Computed values

1. ZrCuGaGe [P4/nmm]: r²SCAN perceptual lightness L* 73, colour parameter a* 2, b* coordinate in CIELAB colour space -3, chroma (C*_ab) 4
2. monoclinic gold monosulfide [C2/m]: r2SCAN+rVV10 m_e* along b 0.24 m_0, electron m* at 2° relative to the a axis 0.26 m_0, electron effective mass at 2° from the normal to the ab plane 12 m_0
3. orthorhombic TaVP [Pnma]: r²SCAN imaginary part of the interband dielectric function at 3 eV 18, imaginary part of the interband dielectric function at 5 eV 9.9
4. orthorhombic Bi3NbO7 [C222_1]: derived from HSE06, and from the study of self-trapping (r2SCAN, with the carrier's self-interaction removed), with any spin-orbit correction calculated bandgap with any SOC correction, minus the depth of the electron polaron level 2.36 eV
5. hexagonal La3SbN [P6_3/mmc]: r2SCAN+rVV10 average partial charge on lanthanum by Bader partitioning 1.21 e, average partial charge on antimony by Bader partitioning -1.89 e, average partial charge on nitrogen by Bader partitioning -1.75 e
6. monoclinic Mg8Pd2Cu [C2/m]: r²SCAN ρλ along the worst axis 15.3 ×10⁻¹⁶ Ω m²
7. monoclinic Zr3FeIr2Ga2Al [Cm]: r²SCAN heat of formation -0.76 eV atom⁻¹
8. monoclinic InGaAlSb3 [Pm]: SevenNet-0 (machine-learned potential) average volume per atom 27.8 A^3/atom
9. cubic ZnYScAl [F-43m]: GGA-PBEsol heat of formation -0.40 eV atom⁻¹
10. Pm-3m LaCd(100) on I41/amd NbBO4(110): r2SCAN+rVV10 smallest cross-interface atomic separation 2.22 Å, interface dipole Δ -2.63 eV
11. (1 0 1)-oriented monoclinic MgCd2Te3 surface [Cc], MgCd2Te3 termination above MgCd2Te3, from the bulk band edges: r2SCAN+rVV10 surface IP 5.76 eV
12. orthorhombic NbV5Ru6 [Cmmm], 99Ru Mössbauer spectrum: r²SCAN site-averaged isomer shift δ_IS (rel. to Ru metal) 0.05 mm/s
13. monoclinic CuNiGe3O8 [Cm]: SOGGA average volume per atom 10.2 A^3/atom
14. CuZnP2O7 [C2], As substituting for O (site 1 of 4), 1 in 28: r2SCAN+rVV10 (remark: doubtful: it includes the strain energy of another functional's geometry) substitution energy 5.77 eV
15. rhombohedral Pt3S8 [R-3]: r2SCAN+D3(BJ)-ATM calculated bandgap 0.00 eV
16. monoclinic sodium hydrazinidoborane [P2_1/c], mobile electrons: r2SCAN + SOC maximum PF/τ at 300 K 9.7 ×10¹⁰ W/(m K² s), maximum PF/τ at 600 K 22 ×10¹⁰ W/(m K² s), maximum PF/τ at 900 K 31 ×10¹⁰ W/(m K² s)
17. Y3InS6 [Cmc21]: r²SCAN rigidity modulus 31.5 GPa, Young's modulus of elasticity 81.8 GPa, Poisson coefficient 0.30, mass per unit volume 4.03 g/cm^3, bulk modulus of elasticity 66.8 GPa, universal elastic anisotropy index 0.58
18. orthorhombic NaCuZrS3 [Pnma]: r²SCAN r2SCAN high-frequency relative permittivity 6.83
19. HfRhCuIn [F-43m]: r²SCAN (remark: metallic, and in good metals electrons carry most of the heat) electron thermal conductivity k_e at 300 K (WF law) 19 W m-1 K-1, bulk/shear modulus ratio 3.39, longitudinal sound velocity 4.40 km s⁻¹, transverse sound velocity 2.03 km s⁻¹, Debye velocity 2.28 km s⁻¹, Debye temperature (Θ_D) 267 K, minimal lattice thermal conductivity (k_min) 0.73 W m-1 K-1
20. monoclinic BaSnO2 [P2_1/c]: r²SCAN ΔE_hull 89 meV/atom, cohesion energy 4.94 eV atom⁻¹, mass per unit volume 6.04 g/cm^3, formation energy with SOC -2.192 eV atom⁻¹
21. TiAl3-type HfGa3: r²SCAN avg. Im ε_inter for λ from 800 to 2500 nm 15
22. monoclinic Mn3Te2Se2 [C2/m]: r²SCAN average partial charge on manganese by Bader partitioning 1.06 e, average partial charge on tellurium by Bader partitioning -0.65 e, average partial charge on selenium by Bader partitioning -0.94 e
23. Sr3HfTiO7 [I4mm]: PBE0 calculated bandgap 4.04 eV
24. η2-CuAl [C2/m], at 300 K: r²SCAN (remark: metallic, and in good metals electrons carry most of the heat; the lattice part leaves out scattering by electrons, so may be too high) electron thermal conductivity k_e at 300 K (WF law) 150 W m-1 K-1, lattice thermal conductivity 5.0 W m-1 K-1, lattice contribution to thermal conductivity in the isotopically pure limit 5.1 W m-1 K-1, lattice thermal conductivity including grain-boundary scattering (100 nm grains) 3.2 W m-1 K-1, thermal diffusivity of the lattice 1.8 mm²/s, isochoric heat capacity Cv 2.75 MJ/(m³ K), heat-capacity-weighted mean anharmonic linewidth relative to frequency (%) 2.3
25. Ga3Al5O12 [R3], temperature: 300: r²SCAN lattice thermal conductivity along the most conductive direction at 300 K (BTE, r2SCAN) 15.62 W m-1 K-1, κ_L (avg., isotopically pure, 300 K, r2SCAN-BTE) 13.74 W m-1 K-1, relative weight of four-phonon processes in the scattering of heat-conducting phonons at 300 K (r2SCAN Boltzmann transport) 2.8 %, phonon mean free path at 50% cumulative lattice thermal conductivity at 300 K (BTE, r2SCAN) 91.4 nm, lattice thermal conductivity along the a axis at 300 K from the Boltzmann transport equation with r2SCAN 12.68 W m-1 K-1, lattice thermal conductivity along the b axis at 300 K (BTE, r2SCAN) 12.68 W m-1 K-1
26. cubic YZrW4 [F-43m]: r²SCAN DOS at E_F with SOC 0.69 per eV per atom, binding energy per atom relative to free atoms (SOC included) 6.61 eV atom⁻¹
27. tetragonal tricalcium aluminate [I4/mmm], Ca self-interstitial: HSE06 (remark: further charges may be stable) trap level E_t − E_v (+2/+1) 3.35 eV, trap depth E_c − E_t (+2/+1) 0.85 eV, trap level E_t − E_v (+1/0) 3.69 eV, trap depth E_c − E_t (+1/0) 0.52 eV
28. (11-23)-oriented rhombohedral Fe4AlSi3 surface [R3]: r²SCAN surface energy per unit area 1.97 J m⁻²
29. cubic Zr7Bi [Fm-3m]: r²SCAN imaginary part of the interband dielectric function at 0.5 eV 100, imaginary part of the interband dielectric function at 0.75 eV 60, imaginary part of the interband dielectric function at 1 eV 30, imaginary part of the interband dielectric function at 1.25 eV 22, imaginary part of the interband dielectric function at 1.5 eV 22, imaginary part of the interband dielectric function at 2 eV 20
30. cubic double perovskite Ba2ErTaO6: r²SCAN near-Fermi-level density of states (DOS, window half-width ≈ 0.2 eV) 0.818 states/eV per atom, spin polarization P close to the Fermi level -100 %, maximum spin magnetic moment on a single atom 2.884 μB
31. trigonal La2GeBr2 [P-3m1]: r2SCAN+rVV10 heat of formation -1.74 eV atom⁻¹
32. monoclinic MgNpS3 [P2_1/m]: r²SCAN heat of formation -1.74 eV atom⁻¹